Calculated properties

When BaBiBO4 (space group P21/m) is calculated with r2SCAN + spin-orbit coupling, the valence-band spin splitting is 0.00 meV, the spin-splitting coefficient αVB is 0.00 eV Å, the CB spin splitting is 0.00 meV and the conduction-band spin-splitting coefficient α is 0.00 eV Å.
We ran r2SCAN on rhombohedral Na₄Y₃ScS₈ (space group R3̄m, rhombohedral) and found that its yttrium 4d occupation number per atom is 1.8, its scandium 3d occupation number per atom is 1.5, its sulfur 3p occupation number per atom is 4.9 and its DOS-weighted average of E − E_VBM over occupied S 3p states is -1.61 eV.
We ran r2SCAN+rVV10 on rhombohedral MoS₂(0001) covered by MgPSe₃(0001) and found that its ideal work of separation (W_sep) is 0.28 J/m2, its shortest distance across the interface is 3.52 Å and its dipole potential step across the interface is -0.06 eV.
We ran r2SCAN+D3(BJ) on monoclinic Mo₂ReSSe₅ (space group Cm, monoclinic) (-2.4% biaxial strain in the (001) plane) and found that its softest optical mode frequency at q = 0 (negative if unstable) is 67.38 cm⁻¹.
When a nanosheet of Th₂S₂SeH₂ is calculated with r2SCAN, the CBM depth below vacuum is 4.37 eV.
When CB electrons in monoclinic SrCa₃Sn₄O₁₂ (space group Pm, monoclinic) is calculated with HSE06 + spin-orbit coupling, the Seebeck coefficient S at T = 600 K and doping concentration 1e+18 cm⁻³ is -459 μV/K, the Seebeck coefficient S at T = 600 K and doping concentration 1e+19 cm⁻³ is -265 μV/K and the Seebeck coefficient S at T = 600 K and doping concentration 1e+20 cm⁻³ is -101 μV/K.
We ran r2SCAN + spin-orbit coupling on cubic ScNbFe₄ (space group F4̄3m, cubic) and found that its orbital moment of Sc for a-axis magnetisation is -0.004 μ_B, its orbital moment of Nb for a-axis magnetisation is -0.017 μ_B and its orbital moment of Fe for a-axis magnetisation is 0.038 μ_B.
We ran r2SCAN+rVV10 on tetragonal Cd₂GeS₄ (space group I4̄2m, tetragonal) and found that its distance to the convex hull is 6 meV/atom, its crystal binding energy relative to isolated atoms is 3.34 eV/atom and its calculated density is 4.08 g/cm^3.